{"compound": "RuSb6Zn", "space_group": "C2/m, #12", "method": "r2SCAN+rVV10", "plasma energy [eV]": 2.37, "square root of the mean-square Fermi velocity [×10⁵ m/s]": 3.43, "ρ0 × λ [×10⁻¹⁶ Ω m²]": 33.4, "minimum plasma frequency [eV]": 1.91, "maximum plasma frequency [eV]": 2.96, "resistivity–mean free path product along the best axis [×10⁻¹⁶ Ω m²]": 23.4}
{"compound": "CuSe2 (010) (Pnnm) on Gd3NbO7 (010) (Cmcm)", "method": "r2SCAN+rVV10", "closest atomic contact across the interface [Å]": 1.94, "interface dipole Δ [eV]": 0.47}
{"compound": "BaRhBi", "space_group": "C2/m", "method": "r2SCAN+rVV10", "principal EFG component Vzz at the Bi site [×10²¹ V/m²]": 33.0, "(Vxx − Vyy)/Vzz at the Bi site": 0.55, "Bi quadrupolar coupling constant CQ (absolute value) [MHz]": 337, "highest NQR transition frequency for Bi [MHz]": 54.8}
{"compound": "Ga5HfRh6", "space_group": "Cmmm, #65", "method": "r²SCAN", "principal EFG component Vzz at the Hf site [×10²¹ V/m²]": 1.15, "(Vxx − Vyy)/Vzz at the Hf site": 0.41, "Hf quadrupolar coupling constant CQ (absolute value) [MHz]": 93.9, "highest NQR transition frequency for Hf [MHz]": 19.8}
{"compound": "Au3Ag2", "space_group": "C2/m", "method": "SevenNet-l3i5 (machine-learned potential)", "remark": "without LO-TO splitting", "highest phonon wavenumber at q = 0 (without LO–TO splitting) [1/cm]": 137}
{"compound": "INa2O6Sc", "space_group": "R-3, #148", "method": "HISS", "computed direct band gap [eV]": 5.334}
{"compound": "m-hafnia", "system": "tungsten–calcium complex (W_Hf–Ca_Hf)", "method": "HSE06", "pairing energy (positive means attraction) for (Ca_Hf–W_Hf)^0 from Ca_Hf^-2 + W_Hf^+2 [eV]": 1.21, "pairing energy (positive means attraction) for (Ca_Hf–W_Hf)^-1 from Ca_Hf^-2 + W_Hf^+1 [eV]": 0.68, "pairing energy (positive means attraction) for (Ca_Hf–W_Hf)^-2 from Ca_Hf^-2 + W_Hf^0 [eV]": 0.16, "pairing energy (positive means attraction) for (Ca_Hf–W_Hf)^-3 from Ca_Hf^-2 + W_Hf^-1 [eV]": -0.32}
{"compound": "zinc telluride", "method": "r2SCAN shifted to the HSE06 gap + spin-orbit coupling", "RI (long-wavelength limit)": 2.73, "high-frequency dielectric constant ε∞": 7.45, "index of refraction at 589 nm": 3.06, "threshold energy for direct absorption of 1 per micrometer [eV]": 2.14, "computed energy difference ΔE (absorption onset minus band gap) [eV]": 0.09, "threshold energy for direct absorption of 10 per micrometer [eV]": 3.18, "expt.": "refractive index 3.01 (cubic, point group -43m, single crystal, at 616 nm), electronic permittivity 7.3 (zincblende)"}
{"compound": "Fe2O8Ti3", "space_group": "C2/m, #12", "method": "PBEsol", "formation enthalpy [eV per atom]": -2.4}
{"compound": "YbNiGe2", "space_group": "Immm", "method": "r²SCAN", "abs. cross section per particle volume (small sphere in water, 400–700 nm) [μm²/μm³]": 16, "abs. cross section per particle volume (small sphere in water, 700–1350 nm) [μm²/μm³]": 6.0}
{"compound": "Al5In2P7", "space_group": "I-4m2, #119", "method": "r2SCAN+D4", "remark": "doubtful: it includes the strain energy of another functional's geometry", "formation enthalpy [eV per atom]": -0.6}
{"compound": "bilayer with WTe2 on top of MoSeS", "method": "r2SCAN+rVV10 with HSE06 band edges", "band offset CBM(WTe2) − CBM(MoSeS) [eV]": 0.694}